compound & symmetry & functional & result \\
\hline
triclinic Ca$_{2}$MnCr$_{2}$O$_{8}$·2H$_{2}$O & P$\bar{1}$, triclinic & r2SCAN+U & unit cell volume (Z = 1) 203.3 Å³ \\
cubic ZrIrCuIn & F$\bar{4}$3m, cubic & HSE03 & unit cell volume 271.5 Å³; number of formula units Z 4 \\